With r2SCAN, we obtain for LiBr (Fm-3m) (on the lattice of LiCl) a G_H of 40.69 GPa, a Hill Young's modulus E_H of 102.0 GPa, a C11 of 130.2 GPa and a C12 of 38.20 GPa. Experiment gives unstrained LiBr (NaCl structure, Fm-3m) a Young's modulus of 37.67 GPa (polycrystal, 298 K, Voigt-Reuss-Hill average of single-crystal constants, from single-crystal elastic constants). Experiment gives unstrained LiBr (rock salt, Fm-3m) a shear modulus of 14.7 GPa (300 K, Hill average of single-crystal elastic constants, ultrasonic pulse).

With r²SCAN+rVV10, we obtain for sodium tantalum oxide (No. 167) a magnetic moment per atom of 0.00 μB/atom.

Calculations on Ge2Si (I41/amd) (+2% biaxial strain in the (001) plane) with LAK yield an atomic volume of 23.4 Å³ per atom.

With SevenNet-0 (machine-learned potential), we obtain for anti-NiAs-type niobium mononitride (biaxial ε_∥ = +2%, (0001) plane) a minimum optical phonon frequency ω_min at the Γ point (imaginary modes negative) of 95.36 cm⁻¹.

With HSE06, we obtain for AgTaO3 (Cc) a calculated band gap of 3.28 eV.

Calculations on Li5Hg3 (No. 193) with r²SCAN, from the optical spectrum yield a plasma frequency ω_p of the free electrons of 5.38 eV.

Calculations on ZrTlGeTe (No. 129) with r2SCAN yield a bulk elastic modulus of 57 GPa.

Calculations on rock-salt sodium bromide (1 GPa) with PBEsol yield a unit-cell parameter a of 5.835 angstrom, a ρ_calc of 3.441 g/cc, a mean nearest-neighbour (NN) spacing of 2.917 angstrom, a shortest bond length from Br to its first coordination sphere of 2.917 angstrom, a maximum distance from Br to its first-shell neighbors of 2.917 angstrom and a volume strain ε_V of -4.043 %. When NaBr (cubic, Fm-3m) at ambient pressure is measured, the density is 3.2 g/cm³ (298 K). When NaBr (rock-salt, Fm-3m) at ambient pressure is measured, a = 5.97 Å (298 K).

Calculations on CoPd2Mn (No. 8) with MACE-MPA-0 (machine-learned potential) yield a minimum optical phonon frequency ω_min at the Γ point (imaginary modes negative) of 90.31 cm⁻¹.

With r2SCAN, we obtain for NbReO6 (No. 146) a formation enthalpy of -2.17 eV/atom.

Calculations on LiAgF2 (No. 166) with LDA yield a calculated lowest direct band-gap energy E_dir of 2.005 eV.

With r²SCAN+rVV10, we obtain for CaBiO2Br (No. 12) an atomic volume of 19.3 Å³ per atom.